BaSr2In6O12 (barium strontium indium oxide) in P-6, hexagonal
functional: r2SCAN
√⟨u_c²⟩ of Ba at 298 K: 0.092 angstrom
rms displacement of Ba perpendicular to c at 298 K: 0.103 angstrom
√⟨u_c²⟩ of Sr at 298 K: 0.064 angstrom
rms displacement of Sr perpendicular to c at 298 K: 0.078 angstrom
√⟨u_c²⟩ of In at 298 K: 0.062 angstrom
rms displacement of In perpendicular to c at 298 K: 0.067 angstrom

Na3AlH6 in P21/c
functional: r2SCAN
root mean square displacement (RMSD) of H along the crystallographic a axis at 298 K: 0.178 angstrom
rms displacement of H along the b axis at 298 K: 0.178 angstrom
√⟨u_c²⟩ of H at 298 K: 0.182 angstrom

LaRhO3 (lanthanum rhodium oxide) in Pnma, orthorhombic
functional: r2SCAN
root mean square displacement (RMSD) of O along the crystallographic a axis at 298 K: 0.085 angstrom
rms displacement of O along the b axis at 298 K: 0.082 angstrom
√⟨u_c²⟩ of O at 298 K: 0.080 angstrom

Zn2AlCr3Se8 in R-3m
functional: r2SCAN
√⟨u_c²⟩ of Zn at 298 K: 0.097 angstrom
rms displacement of Zn perpendicular to c at 298 K: 0.096 angstrom
√⟨u_c²⟩ of Al at 298 K: 0.086 angstrom
rms displacement of Al perpendicular to c at 298 K: 0.096 angstrom
√⟨u_c²⟩ of Cr at 298 K: 0.079 angstrom
rms displacement of Cr perpendicular to c at 298 K: 0.079 angstrom